Simulation summary

Compound; System; Functional; Remark; Result
O0.6Al0.4 glass; iridium on the aluminum site (Ir_Al), site-to-site average; HSE; "this method missed its lab check; a learned potential made the glass"; "+2 → +1 charge transition level above the valence band top, atoms fixed in the relaxed structure of charge state +2 2.20 eV; unrelaxed charge transition level, energy below E_CBM, +2 → +1 in the +2 geometry 3.26 eV; +1 → 0 charge transition level above the valence band top, atoms fixed in the relaxed structure of charge state +1 3.40 eV; unrelaxed charge transition level, energy below E_CBM, +1 → 0 in the +1 geometry 2.06 eV; 0 → +1 charge transition level above the valence band top, atoms fixed in the relaxed structure of charge state 0 0.77 eV; unrelaxed charge transition level, energy below E_CBM, 0 → +1 in the 0 geometry 4.69 eV"
amorphous SrTiO3; N on O's site, mean over sites; HSE; "this method missed its lab check; a learned potential made the glass"; "0 → -1 charge transition level above the valence band top, atoms fixed in the relaxed structure of charge state 0 3.38 eV; unrelaxed charge transition level, energy below E_CBM, 0 → -1 in the 0 geometry 1.42 eV; -1 → 0 charge transition level above the valence band top, atoms fixed in the relaxed structure of charge state -1 0.77 eV; unrelaxed charge transition level, energy below E_CBM, -1 → 0 in the -1 geometry 4.03 eV"